At the DFT (r2SCAN) level, L12 FeNi3 [Pm-3m, no. 221] shows a unit cell volume of 43.40 Å³ and a number of formula units Z of 1.
At the DFT (r2SCAN) level, Ag2In2SeTe3 [C2, no. 5] shows a unit cell volume of 519.6 Å³ and a number of formula units Z of 2.
According to SevenNet-l3i5 (machine-learned potential), LaTaN2O [Fmmm] has a unit cell volume of 533.4 Å³ and a number of atoms in the cell of 40.
At the DFT (r2SCAN) level, CdCu2O4 [I41/a, no. 88] shows a unit cell volume of 300.9 Å³, a number of atoms in the cell of 28 and a volume per atom of 10.75 Å³.
At the SG4 level, Ir10MoV [Imm2, no. 44] shows a unit cell volume (Z = 2) of 336.0 Å³ and a volume per atom of 14.00 Å³.
According to DFT (r2SCAN), Al4Au2Hf3 [C2/m, no. 12] has a unit cell volume of 320.0 Å³ and a number of atoms in the cell of 18.
At the SevenNet-0 (machine-learned potential) level, NbO2Sc6Ta [Fm-3m, no. 225] shows a unit cell volume of 715.6 Å³ and a number of formula units Z of 4.
According to hybrid DFT (HSE06), Rb3Sb2Br9 [P-3m1] has a unit cell volume (14 atoms) of 537.9 Å³.
According to HSE03, Ni4ScTi [F-43m, no. 216] has a unit cell volume of 308.5 Å³ and a number of atoms in the cell of 24.
At the DFT (r2SCAN) level, Ag3PS4 (silver orthothiophosphate) [Pmn21, no. 31] shows a unit cell volume (Z = 2) of 343.7 Å³.
At the DFT (r2SCAN) level, C4Ge5Si [Cm, no. 8] shows a unit cell volume of 281.3 Å³ and a number of atoms in the cell of 20.
According to rev-vdW-DF2, GeSc4Te7 [P-3m1, no. 164] has a unit cell volume of 350.4 Å³ and a number of formula units Z of 1.
According to DFT (r2SCAN), Ti3Ni3GeSi2 [Imm2] has a unit cell volume of 259.0 Å³ and a number of formula units Z of 2.
According to rev-vdW-DF2, C (carbon) [R-3m, no. 166] has a unit cell volume (hexagonal axes) of 107.5 Å³ and a number of atoms in the cell of 12.
At the DFT (r2SCAN) level, C4Si3V [P3m1, no. 156] shows a unit cell volume of 85.24 Å³ and a number of atoms in the cell of 8.
According to r2SCAN+D3(BJ), AsPTe3 [C2/m, no. 12] has a unit cell volume (Z = 4) of 541.7 Å³.
At the r2SCAN+rVV10 level, SrCa3O4 [R-3m] shows a unit cell volume (hexagonal axes) of 346.8 Å³ and a number of atoms in the cell of 24.
At the DFT (PBEsol) level, Mg2Se3Sn2Te [Cm, no. 8] shows a unit cell volume of 397.0 Å³, a number of formula units Z of 2 and a volume per atom of 24.81 Å³.
According to EAM (force field), Co3Fe2PdPt [Cm, no. 8] has a unit cell volume of 170.4 Å³ and a number of atoms in the cell of 14.
At the PW91 level, TaV [Pm-3m, no. 221] shows a unit cell volume (Z = 1) of 31.89 Å³ and a volume per atom of 15.94 Å³.
According to hybrid DFT (HSE06), Cs2S4Zn3 [C2/c, no. 15] has a unit cell volume (36 atoms) of 956.5 Å³ and a volume per atom of 26.57 Å³.
According to DFT (r2SCAN), Be2Co5P [I4/mmm, no. 139] has a unit cell volume of 154.4 Å³ and a number of formula units Z of 2.
At the PET-MAD-S 1.6 (machine-learned potential) level, As2GeRb2 [Ibam, no. 72] shows a unit cell volume of 676.9 Å³ and a number of atoms in the cell of 20.
According to SevenNet-l3i5 (machine-learned potential), CoCr3NbTa [P2/m, no. 10] has a unit cell volume (12 atoms) of 163.7 Å³.